Calculated properties

r2SCAN + SOC run on AgBO2 (Cc, No. 9), electrons as charge carriers finished: Seebeck coefficient α for a doping density of 1e+18/cm³ at 300 K = -478 uV/K, Seebeck coefficient α for a doping density of 1e+19/cm³ at 300 K = -283 uV/K, Seebeck coefficient α for a doping density of 1e+20/cm³ at 300 K = -112 uV/K, Seebeck coefficient α for a doping density of 1e+21/cm³ at 300 K = -27 uV/K
r2SCAN+U run on CaMo3O(PO4)3 (P2_1/m, No. 11) finished: EFG V_zz (Ca) = 1.40 ×10²¹ V/m², EFG asymmetry parameter η at the Ca site = 0.86, magnitude of e²qQ/h at the Ca site = 1.38 MHz, highest zero-field quadrupole resonance frequency of the Ca nuclei = 0.273 MHz
r²SCAN run on Hf2C (R-3m, No. 166) finished: worst-axis resistivity scaling figure of merit ρ_0 × λ = 15.0 ×10⁻¹⁶ Ω m²
r2SCAN+rVV10 run on CBrF3 (P21/c) finished: average Bader charge of C = 2.01 e, average Bader charge of Br = 0.00 e, average Bader charge of F = -0.67 e
HSE06 + SOC run on α-Ga2O3 (R-3c, No. 167), electrons as charge carriers finished: Seebeck coefficient α for a doping density of 1e+18/cm³ at 600 K = -410 uV/K, Seebeck coefficient α for a doping density of 1e+19/cm³ at 600 K = -219 uV/K, Seebeck coefficient α for a doping density of 1e+20/cm³ at 600 K = -73 uV/K
G0W0 with spin-orbit coupling run on Y2Ti2O7 (P2_1/c, No. 14) finished: computed band gap E_g = 6.4 eV
r²SCAN run on LaCo2GeN (Cmcm, No. 63) finished: heat of formation = -0.6 eV per atom
r²SCAN run on LiTi3N4 (Cmmm, No. 65) finished: volume-normalized absorption cross section of a small nanosphere in water (400–700 nm) = 12 μm²/μm³, volume-normalized absorption cross section of a small nanosphere in water (700–1350 nm) = 15 μm²/μm³